Computed values

- CsS8Tb5 (space group No. 12): r²SCAN+rVV10 electron band mass 0.66 mₑ
- H6NiPb (space group No. 166): PBEsol electron band mass 0.27 mₑ
- SrSnF6 (space group P312): HLE17 electron band mass 1.09 mₑ
- C4H3OsO4P (space group No. 9): r²SCAN+rVV10 electron band mass 3.38 mₑ